Compound & Symmetry & System & Functional & Remark & Result \\
\hline
alpha-quartz silica & - & P-on-Si substitution neighboring a S-on-O substitution & PBE0 & - & E(+2/+1) - E$_{VBM}$ 0.45 eV \\
CuPt-ordered GaAs$_{0.5}$P$_{0.5}$ & #160 & P antisite on the Ga site, 3a site at (0, 0, 0) & DD-RSH-CAM & - & E(+2/+1) - E$_{VBM}$ 1.03 eV; E$_{CBM}$ - E(+2/+1) 0.89 eV; E(+1/0) - E$_{VBM}$ 1.08 eV; E$_{CBM}$ - E(+1/0) 0.84 eV; E(0/-1) - E$_{VBM}$ 1.88 eV; E$_{CBM}$ - E(0/-1) 0.04 eV \\
CuSi$_2$P$_3$ & #9 & Cu vacancy defect & HSE06 & - & E(0/-1) - E$_{VBM}$ 0.05 eV; E$_{CBM}$ - E(0/-1) 0.93 eV \\
α-tin monoxide & #129 & F-on-O substitution neighboring a H interstitial defect & HSE06 & - & E(+2/0) - E$_{VBM}$ 0.29 eV \\
Al$_2$Ca$_3$As$_4$ & #15 & Al interstitial & r2SCAN with HSE06 band edges & - & E(+3/+2) - E$_{VBM}$ 0.66 eV; E$_{CBM}$ - E(+3/+2) 1.07 eV; E(+2/+1) - E$_{VBM}$ 0.92 eV; E$_{CBM}$ - E(+2/+1) 0.81 eV; E(+1/0) - E$_{VBM}$ 1.16 eV; E$_{CBM}$ - E(+1/0) 0.57 eV \\
Sm$_2$O$_2$CN$_2$ & #164 & O vacancy defect & r2SCAN with HSE06 band edges & further charges may be stable; 4f levels left out & E(+2/+1) - E$_{VBM}$ 2.63 eV; E$_{CBM}$ - E(+2/+1) 2.42 eV; E(+1/0) - E$_{VBM}$ 3.54 eV; E$_{CBM}$ - E(+1/0) 1.51 eV; E(0/-1) - E$_{VBM}$ 4.64 eV; E$_{CBM}$ - E(0/-1) 0.41 eV \\
zincblende gallium arsenide & #216 & Zr-on-Ga substitution & r2SCAN with HSE06 band edges & - & E(+1/0) - E$_{VBM}$ 1.05 eV; E$_{CBM}$ - E(+1/0) 0.31 eV \\
cubic gallium phosphide & - & Ga antisite on the P site & HSE06 & - & E(-1/-2) - E$_{VBM}$ 1.43 eV; E$_{CBM}$ - E(-1/-2) 0.83 eV \\
ordered Hf$_{0.5}$Zr$_{0.5}$O$_2$ & #7 & Al-on-Zr substitution neighboring a Mg-on-Hf substitution, compositionally ordered alloy & PBE0 & the host may rearrange around Al_Zr–Mg_Hf(0); the host may rearrange around Al_Zr–Mg_Hf(-1); Al_Zr–Mg_Hf can rearrange into a lower defect & E(0/-1) - E$_{VBM}$ 1.82 eV \\
bridgmanite (MgSiO3) & Pnma & Mg on Si's site & r2SCAN with HSE06 band edges & further charges may be stable & E(-1/-2) - E$_{VBM}$ 2.00 eV; E$_{CBM}$ - E(-1/-2) 5.94 eV \\
rhodium(III) oxide & #60 & O vacancy defect, Wyckoff position 4c at (0, 0.55, 0.25) & DD-RSH-CAM & - & E(0/-1) - E$_{VBM}$ 1.52 eV; E$_{CBM}$ - E(0/-1) 1.03 eV \\
thorium nitride fluoride & #166 & Th interstitial & HSE06 & further charges may be stable & E(+4/+3) - E$_{VBM}$ 1.41 eV; E$_{CBM}$ - E(+4/+3) 1.88 eV; E(+3/+2) - E$_{VBM}$ 1.46 eV; E$_{CBM}$ - E(+3/+2) 1.82 eV; E(+2/+1) - E$_{VBM}$ 2.22 eV; E$_{CBM}$ - E(+2/+1) 1.07 eV \\
MgCa$_2$BaSi$_2$O$_8$ & #147 & Mg vacancy defect & HSE06 & - & E(-1/-2) - E$_{VBM}$ 1.10 eV; E$_{CBM}$ - E(-1/-2) 5.83 eV \\
Cd2TeSe & I-42d & Se on Cd's site & r2SCAN+rVV10 with HSE06 band edges & further charges may be stable & E(+2/+1) - E$_{VBM}$ 0.05 eV; E$_{CBM}$ - E(+2/+1) 1.42 eV; E(+1/0) - E$_{VBM}$ 0.24 eV; E$_{CBM}$ - E(+1/0) 1.23 eV; E(0/-2) - E$_{VBM}$ 1.32 eV; E$_{CBM}$ - E(0/-2) 0.14 eV \\
VZnAgO$_4$ & #82 & Zn antisite on the Ag site & HSE06 & further charges may be stable & E(+1/0) - E$_{VBM}$ 3.04 eV; E$_{CBM}$ - E(+1/0) 0.72 eV \\
AgAcCaTe$_3$ & #11 & Ca vacancy defect & HSE06 & - & E(-1/-2) - E$_{VBM}$ 0.43 eV; E$_{CBM}$ - E(-1/-2) 1.05 eV \\
tribarium silicate & #140 & O vacancy defect, Wyckoff position 4c at (0, 0, 0) & DD-RSH-CAM & further charges may be stable & E(+2/+1) - E$_{VBM}$ 3.51 eV; E$_{CBM}$ - E(+2/+1) 3.01 eV; E(+1/0) - E$_{VBM}$ 4.93 eV; E$_{CBM}$ - E(+1/0) 1.59 eV \\
Sr4Nb2O9 & P63/m & interstitial O & HSE06 & further charges may be stable & E(0/-2) - E$_{VBM}$ 2.70 eV; E$_{CBM}$ - E(0/-2) 2.72 eV \\
WSb$_2$O$_6$ & #2 & W antisite on the Sb site, 2i site at (0.38, 0.92, 0.33) & r2SCAN with HSE06 band edges & further charges may be stable & E(+3/+2) - E$_{VBM}$ 2.06 eV; E$_{CBM}$ - E(+3/+2) 0.39 eV \\
Ca$_5$Ge$_3$O$_{11}$ & #2 & Li-on-Ca substitution, 2i site at (0.07, 0.45, 0.75) & r2SCAN with HSE06 band edges & - & E(0/-1) - E$_{VBM}$ 1.44 eV; E$_{CBM}$ - E(0/-1) 3.75 eV \\
rhombohedral BaTiO3 & R3m & Fe on Ba's site & r2SCAN with HSE06 band edges & further charges may be stable & E(+2/+1) - E$_{VBM}$ 1.35 eV; E$_{CBM}$ - E(+2/+1) 2.61 eV; E(+1/0) - E$_{VBM}$ 2.42 eV; E$_{CBM}$ - E(+1/0) 1.54 eV \\
monoclinic gallium oxide & - & C-on-O substitution neighboring a Li-on-Ga substitution & r2SCAN & C_O–Li_Ga(-1) has rearranged away from the named sites & E(+2/-1) - E$_{VBM}$ 2.50 eV \\
BeCd$_3$Te$_4$ & #121 & Ni-on-Cd substitution, 2a site at (0, 0, 0) & HSE06 & - & E(0/-1) - E$_{VBM}$ 1.05 eV; E$_{CBM}$ - E(0/-1) 1.02 eV \\
CdAg$_2$GeTe$_3$Se & #8 & F-on-Se substitution & r2SCAN+rVV10 with HSE06 band edges & - & E(+1/-1) - E$_{VBM}$ 0.37 eV; E$_{CBM}$ - E(+1/-1) 0.27 eV \\